Formula, Symmetry, System, Method, Result
zinc selenide, -, N–vacancy defect pair (N_Se–V_Se), HSE06, metastable donor level (1+/0) above E_v 2.20 eV; metastable donor level (1+/0) below E_c 0.22 eV; metastable acceptor level (0/1-) above E_v 1.19 eV; metastable acceptor level (0/1-) below E_c 1.23 eV
IGZO, No. 10, "vacancy on the Zn sublattice, an ordered alloy", PBE0, metastable acceptor level (0/1-) above E_v 1.60 eV; metastable double acceptor level (1-/2-) above E_v 1.49 eV